Calculated properties

Task: estimate the r2SCAN result for orthorhombic Y₃GeO₂ (Immm).
Answer: number of electrons in occupied 4d states per Y atom 1.8, band center ε_4d − E_F of occupied Y states -3.61 eV, number of electrons in occupied 4s states per Ge atom 1.3, band center ε_4s − E_F of occupied Ge states -9.03 eV, number of electrons in occupied 4p states per Ge atom 3.1 and band center ε_4p − E_F of occupied Ge states -2.55 eV